Calculated properties

tetragonal Sr2HfZrO6 (No. 87)
functional: SevenNet-l3i5 (machine-learned potential)
heat of formation: -3.31 eV atom⁻¹

monoclinic TaO(AsO4) (No. 5)
functional: r²SCAN, of the electrons alone, at long wavelengths
birefringence magnitude: 0.071
refraction index: 2.028

monoclinic Sr2YAg5S6 (No. 12)
functional: r²SCAN
mean vibrational wavenumber of the Ag sublattice: 78 1/cm
mean vibrational wavenumber of the Sr sublattice: 106 1/cm
mean vibrational wavenumber of the Y sublattice: 136 1/cm
mean vibrational wavenumber of the S sublattice: 217 1/cm

rhombohedral Y4PdAu2Zn (No. 166), on the lattice of Y4PdCu2Zn
functional: WC
D(E) averaged from about 0.2 eV below to about 0.2 eV above E_F: 0.601 states/eV per atom

trigonal Ce2CN2O2 (No. 164)
functional: PBEsol+SOC
net magnetic moment μ: 0.27 Bohr magnetons per atom

YAuSi3 (P2/m)
functional: r²SCAN
CIELAB lightness L*: 77
CIELAB a*: 1
CIELAB yellow-blue coordinate b*: 0.00
C* value in CIELAB color space: 1

monoclinic FeNb2S6 (No. 12)
functional: r²SCAN+rVV10
monolayer thickness excluding van der Waals radii: 3.61 Å
bulk layer spacing d: 5.95 Å
minimum interlayer atom–atom distance: 3.38 Å

tetragonal Sr2CoPtN (No. 123)
functional: r²SCAN
real part of the dielectric function at 633 nm: 3.4
imaginary part of the dielectric function at 633 nm: 19